DFT results

r²SCAN run on CaRh3Sc2 (#123) finished: G = 49.8 GPa, elastic modulus (E) = 130 GPa, negative ratio of transverse to axial strain = 0.31, ρ_calc = 6.92 g/cm3, bulk modulus under hydrostatic loading = 114 GPa, universal elastic anisotropy (AU) = 0.09